Simulation summary

* Heusler Co2FeGe: r²SCAN unit-cell volume (Z = 4) 185.3 Å³
* TiNbSn2As2 (space group P4mm, #99): PBEsol unit-cell volume (6 atoms) 116.3 Å³, volume per atom 19.38 Å³
* CaSiO3 (space group R-3): r²SCAN unit-cell volume (hexagonal axes, Z = 6) 315.6 Å³, volume per atom 10.52 Å³
* Fe2Pd (space group P4/nmm, #129): r²SCAN unit-cell volume 78.18 Å³, number of formula units Z 2
* Sr2Ta8O11 (space group I4/mmm): r²SCAN unit-cell volume (42 atoms) 554.0 Å³
* LiAgSn2Cl6 (space group R3, #146): r²SCAN+rVV10 unit-cell volume (hexagonal axes, Z = 3) 779.4 Å³
* SrAl2O4 (space group P21): HSEsol unit-cell volume 375.2 Å³, number of atoms in the cell 28
* MgPd5Se (space group P4/mmm, #123): r²SCAN unit-cell volume 111.8 Å³, number of atoms in the cell 7, volume per atom 15.97 Å³
* Ir5Pt (space group Cmmm): SevenNet-0 (machine-learned potential) unit-cell volume 177.7 Å³, number of atoms in the cell 12
* γ-CuTi-type TiAg: r²SCAN unit-cell volume 68.56 Å³, number of atoms in the cell 4
* AlGaB2P4 (space group P-42m, #111): PET-OMAD-S+D3(BJ) (machine-learned potential) unit-cell volume 121.4 Å³, number of formula units Z 1
* AgCuSn (space group P3m1, #156): MACE-MPA-0 (machine-learned potential) unit-cell volume (3 atoms) 57.16 Å³, volume per atom 19.05 Å³
* ordered WS0.5Se1.5 (space group C2/m, #12): PET-MAD-S 1.6+D3(BJ) (machine-learned potential) unit-cell volume (24 atoms) 482.3 Å³, volume per atom 20.10 Å³
* CsVO2 (space group I-42d, #122): r²SCAN+U unit-cell volume (Z = 4) 302.6 Å³
* MgAgAl (space group Cmcm, #63): r²SCAN unit-cell volume 432.0 Å³, number of formula units Z 8
* CsInSe3 (space group P21/c, #14): PBEsol unit-cell volume 691.8 Å³, number of atoms in the cell 20, volume per atom 34.59 Å³
* Hf2TiMoSi2 (space group P21/m, #11): PBEsol unit-cell volume 197.5 Å³, number of atoms in the cell 12
* Sc3Ni2Sn4 (space group C2/m): r²SCAN unit-cell volume (Z = 2) 366.5 Å³
* δ′-Ti2N: LDA unit-cell volume (12 atoms) 145.2 Å³, volume per atom 12.10 Å³
* Zn2Pb3Te5 (space group I-4m2): PBEsol unit-cell volume 752.1 Å³, number of formula units Z 2
* ordered In0.5Ga0.5P0.5As0.5 (space group Pmm2, #25): PBEsol unit-cell volume 95.72 Å³, number of atoms in the cell 4
* K3O4Cl (space group I4/mmm): SevenNet-0 (machine-learned potential) unit-cell volume (16 atoms) 349.0 Å³
* Mg2GeSiN4 (space group I-42m, #121): r²SCAN unit-cell volume 176.6 Å³, number of formula units Z 2
* MgW2Rh9 (space group P4/mmm): r²SCAN unit-cell volume (Z = 1) 169.9 Å³